Calculated properties

| compound | space group | theory | largest ωLO among the polar modes [cm⁻¹] |
|---|---|---|---|
| Sr2BaF6 | I4/mmm | r2SCAN meta-GGA | 373 |